Calculated properties

DFT (r2SCAN) predicts that CuBeCr4S8 [F-43m] has a V/N of 17 A^3/atom.

DFT (r2SCAN) predicts that InGaB2As4 [P1] (+1.5% biaxial strain in the (001) plane) has a V/N of 19 A^3/atom.

DFT (r2SCAN) predicts that ScNi2Au [P4/mmm] has a V/N of 14 A^3/atom.

DFT (LDA) predicts that Cd2Al2Se5 [P-3m1] has a V/N of 24 A^3/atom.

DFT (r2SCAN) predicts that La10Sn4N3 [I4/mmm] has a V/N of 28 A^3/atom.

PBEsol+D3(BJ)-ATM gives CIN [Pmmn] a V/N of 24 A^3/atom.

DFT (r2SCAN) gives CMo2 [P-3m1] a V/N of 13 A^3/atom.

DFT (r2SCAN) gives Bi2MgO4 [C2/m] a V/N of 15 A^3/atom.